Simulation summary

## rhombohedral Y₂Sc₂GaN₅ in R3m, No. 160
SevenNet-l3i5 (machine-learned potential) results
unit cell volume (hexagonal axes): 375.3 Å³
number of formula units Z: 3

## monoclinic K₂CaCl₄ in C2/m, No. 12
PBEsol results
unit cell volume: 395.5 Å³
number of formula units Z: 2

## hexagonal MgAl₂ in P6₃/mmc, No. 194
r²SCAN results
volume of the unit cell: 440.9 Å³
number of atoms in the cell: 24

## triclinic CsInSi₇Te₁₂ in P1, No. 1
HSE06 results
volume of the unit cell (21 atoms): 1001 Å³

## cubic Mo₃Ir in Pm3̄n, No. 223
CHGNet 0.3.0 (machine-learned potential) results
unit cell volume: 123.8 Å³
number of atoms in the cell: 8

## tetragonal Pb₅SSe₂Te₂ in I4mm, No. 107
HSE06 results
cell volume V: 629.3 Å³
number of formula units Z: 2

## orthorhombic Mg₅TeSe₄ in Immm, No. 71
r²SCAN results
unit cell volume: 433.4 Å³
number of atoms in the cell: 20
volume per atom: 21.67 Å³

## tetragonal CaPtZn₄Si₂ in P4/mmm, No. 123
r²SCAN results
volume of the unit cell (Z = 1): 140.9 Å³

## A15 niobium stannide
MACE-MPA-0 (a learned potential that was trained on PBE), at its own relaxed structure and not DFT's results
cell volume (Z = 2): 152.2 Å³
volume per atom: 19.02 Å³

## rhombohedral TiZr₂Ge in R3̄m, No. 166
PBE results
remark: not the ground state
volume of the conventional unit cell (hexagonal axes): 230.9 Å³
number of formula units Z: 3

## monoclinic InSb₂GaAlAs₅ in Cm, No. 8
HSE06 results
cell volume (Z = 2): 548.8 Å³
volume per atom: 27.44 Å³

## orthorhombic cesium metaphosphate in Pnma, No. 62
PBE results
cell volume: 418.0 Å³
number of atoms in the cell: 20

## tetragonal dicalcium magnesium disilicate in P4̄2₁m, No. 113
r²SCAN results
cell volume V (Z = 2): 304.8 Å³

## Ni4MnGeO8 in F-43m
PBE+U results
volume of the unit cell: 582.4 Å³
number of atoms in the cell: 56

## orthorhombic ZrTiGe₂Si₂ in F222, No. 22
PBE results
unit cell volume (24 atoms): 393.3 Å³
volume per atom: 16.39 Å³

## ZrW3O8 in P-4m2
PET-OMat-S (machine-learned potential) results
remark: doubtful: it relaxed to a cell whose proportions differ from the given one's by over 8%
unit-cell volume: 168.0 Å³
number of formula units Z: 1
volume per atom: 14.00 Å³

## tetragonal silicon disulfide in I4/mcm, No. 140
r2SCAN+SOC results
unit-cell volume: 218.6 Å³
number of atoms in the cell: 12

## tetragonal ZrNb₂N in P4/nmm, No. 129
PBEsol results
cell volume V (Z = 2): 119.9 Å³

## monoclinic Bi₃Al₂Te₃I₂Br₇ in Cm, No. 8
r2SCAN+D4 results
volume of the conventional unit cell (Z = 2): 1290 Å³

## cubic TiFeCuAl in F4̄3m, No. 216
PBEsol results
unit-cell volume (Z = 4): 200.9 Å³

## TlSiS3 in P-31m
vdW-DF3-opt1 results
unit cell volume (Z = 2): 223.4 Å³

## rhombohedral Ta₂W₅ in R3̄m, No. 166
OFR2 results
volume of the conventional unit cell (hexagonal axes): 340.8 Å³
number of atoms in the cell: 21

## hexagonal Be₂Nb in P6/mmm, No. 191
r²SCAN results
unit cell volume (Z = 1): 34.84 Å³
volume per atom: 11.61 Å³

## orthorhombic CoCuAl₂ in Cmme, No. 67
r²SCAN results
unit cell volume (Z = 4): 194.2 Å³